{"formula": "Pt2ZrMg(1 1 1) surface", "sg": "Fm-3m", "case": "a half-occupied layer of Mg termination above Pt", "xc": "r2SCAN", "tensile surface stress τ averaged over in-plane directions [N/m]": 1.6}